crystal, symmetry, functional, result
ScGaAl2O6, R-3, r²SCAN, unit cell volume (hexagonal axes) 572.4 Å³; number of atoms in the cell 60; volume per atom 9.540 Å³
MgGa2GeN4, I-42m, GGA-PBEsol, cell volume (16 atoms) 184.9 Å³